Experiment gives LaNbO4 (monoclinic fergusonite-type, C2/c) a linear thermal expansion coefficient of 14 10⁻⁶/K (average below the monoclinic-tetragonal transition). We ran DFT (PBEsol) on LaNbO4 in P2/c and found that its lowest optical phonon at the zone centre (negative if imaginary) is 111.8 cm⁻¹, its mean linear thermal expansion coefficient at 300 K is 7.247 10⁻⁶/K, its mean Grüneisen parameter at 300 K is 1.299, its heat capacity at constant pressure at 300 K is 118.08 J/(mol K) and its entropy at 298.15 K is 121.80 J/(mol K).
We ran PBEsol+DMFT on Zr3Ti3GaBi2 in P-62m, #189 and found that its electronic heat capacity coefficient γ is 5.373 mJ/(mol K²).